Simulation summary

| compound | space group | functional | result |
|---|---|---|---|
| LiPd2S3 | R-3m, #166 | r2SCAN+rVV10 | m_e* in the ab plane 0.36 mₑ; m_e*[001] 0.31 mₑ |
| TlCoUSe3 | Cmcm, #63 | r2SCAN+rVV10 | m_e*[001] 2.9 mₑ; electron effective mass along b 3.3 mₑ; conduction-band effective mass along a 3.3 mₑ |
| RbNaHfBr6 | P-31c, #163 | r2SCAN+rVV10 | m_e* in the ab plane 7.3 mₑ; m_e*[001] 9.1 mₑ |
| Rb2MgPa2Se6 | C2/m, #12 | r2SCAN+rVV10 | electron effective mass along b 4.5 mₑ; electron effective mass at 5° from the a axis 6.1 mₑ; electron effective mass at 5° from the normal to the ab plane 48 mₑ |
| Cs2Rb2P2O7 | C2/m | r2SCAN | effective mass m_n* for electrons 12° away from [101] 0.42 mₑ; electron effective mass along b 0.46 mₑ; effective mass m_n* for electrons 8° away from [10−1] 0.47 mₑ |
| Cs3Bi2Br6Cl3 | P-3m1, #164 | r2SCAN+rVV10 | m_e* in the ab plane 0.36 mₑ; m_e*[001] 0.78 mₑ |
| CuInZrS3 | P21/m, #11 | r2SCAN | electron effective mass along b 0.43 mₑ; electron effective mass at 9° from the a axis 1.5 mₑ; electron effective mass at 9° from the normal to the ab plane 11 mₑ |
| Cs2NaTl3Br6 | C2/m, #12 | r2SCAN+rVV10 | electron effective mass at 4° from the a axis 0.41 mₑ; electron effective mass along b 0.45 mₑ; electron effective mass at 4° from the normal to the ab plane 0.71 mₑ |